At the DFT-r2SCAN level, hcp Pb (space group P6_3/mmc) shows a ρλ product along the least favorable axis of 9.14 ×10⁻¹⁶ Ω m². At the DFT-r2SCAN level, Au2O4Pd (space group P4/ncc) shows a ρλ product along the least favorable axis of 118 ×10⁻¹⁶ Ω m².